DFT results

BaFe2O6Zr [P4/mmm, No. 123] by r2SCAN meta-GGA => unit cell volume (10 atoms) 113.8 Å³, volume per atom 11.38 Å³